Simulation summary

Ba2Mg3Sr (space group #123) | r²SCAN | energy above the convex hull: 34 meV per atom | E_coh: 1.88 eV/atom | total DOS at the Fermi energy: 0.75 per eV per atom | γ_band: 10.56 mJ/(mol K²) | density: 2.99 g/cm³
AgSeTe (space group #160) | r2SCAN+rVV10 | energy above the convex hull: 47 meV per atom | E_coh: 2.82 eV/atom | total DOS at the Fermi energy: 0.45 per eV per atom | γ_band: 3.21 mJ/(mol K²) | density: 6.38 g/cm³ | formation energy per atom including spin-orbit coupling: -0.025 eV/atom
Au3La3Pd (space group #44) | r²SCAN | energy above the convex hull: 12 meV per atom | E_coh: 4.63 eV/atom | total DOS at the Fermi energy: 0.73 per eV per atom | γ_band: 11.97 mJ/(mol K²) | density: 10.08 g/cm³ | formation energy per atom including spin-orbit coupling: -0.906 eV/atom
Y5Bi (space group Cmmm) | r²SCAN | energy above the convex hull: 130 meV per atom | E_coh: 4.07 eV/atom | total DOS at the Fermi energy: 0.84 per eV per atom | γ_band: 11.82 mJ/(mol K²) | density: 5.82 g/cm³ | formation energy per atom including spin-orbit coupling: -0.236 eV/atom